First-principles data

[HSE06] Cr3HfN6Ti2 [P3m1, trigonal], V_{N}^{×} defect (site 4 of 6), 48-atom cell, from the pure elements (remark: doubtful: it includes the strain energy of another functional's geometry): formation energy E_f = 2.6 eV
[r2SCAN] LaCoGe2 [Cmcm] (remark: without LO-TO splitting): highest Γ-point phonon frequency = 269 cm⁻¹
[HSE06] NbRuSi [P-6m2], +1% biaxial strain in the (10-10) plane: lowest zone-center optical phonon frequency (negative if imaginary) = 130.6 cm⁻¹
[r2SCAN] AlNi8Zr3 [R3m, rhombohedral]: principal component of the electric field gradient at the aluminum site = -0.09 ×10²¹ V/m², electric field gradient asymmetry η at the aluminum nucleus = 0.00, absolute value of eQV_zz/h at the aluminum nucleus = 0.331 MHz, position of the highest-frequency peak in the aluminum NQR spectrum = 0.099 MHz